Simulation summary

Q: What does PET-OMat-S (machine-learned potential) give for rhombohedral cadmium silicon arsenide (No. 160)?
A: The unit cell volume (hexagonal axes) is 309.1 Å³ and the number of formula units Z is 3.

Q: What does PBEsol+U give for BaSr2ZnSi2O8 (P-3m1)?
A: The unit cell volume is 179.1 Å³, the number of formula units Z is 1 and the volume per atom is 12.79 Å³.

Task: estimate the PBEsol result for tetragonal niobium nitride (No. 109).
Answer: cell volume V (8 atoms) 85.18 Å³ and volume per atom 10.65 Å³

Task: estimate the PBE+D4 result for tetragonal Ga3P2As (No. 119).
Answer: cell volume V 252.8 Å³ and number of formula units Z 2

Task: estimate the LDA result for rhombohedral SnGe3 (No. 160).
Answer: cell volume V (hexagonal axes, 12 atoms) 294.9 Å³ and volume per atom 24.58 Å³

Q: What does r2SCAN+D3(BJ) give for rhombohedral NaRbF2 (No. 166)?
A: The unit cell volume (hexagonal axes, 12 atoms) is 196.9 Å³.

Task: estimate the r2SCAN result for CsPbI3 (Cmcm).
Answer: cell volume 940.2 Å³, number of atoms in the cell 20 and volume per atom 47.01 Å³

Task: estimate the r2SCAN result for orthorhombic AuMg4Ba (No. 51).
Answer: volume of the unit cell (12 atoms) 326.5 Å³

Task: estimate the SCAN result for cubic perovskite lead titanate.
Answer: conventional cell volume 60.29 Å³, number of atoms in the cell 5 and volume per atom 12.06 Å³

Q: What does PBEsol give for tetragonal Cu2Sr3BaO4Se2 (No. 107)?
A: The volume of the unit cell is 428.6 Å³ and the number of atoms in the cell is 24.

Task: estimate the r2SCAN result for tetragonal CoUC2 (No. 129).
Answer: unit cell volume 88.32 Å³ and number of formula units Z 2

Task: estimate the r2SCAN result for orthorhombic Ir2LaSiGe (No. 24).
Answer: conventional cell volume (Z = 8) 726.9 Å³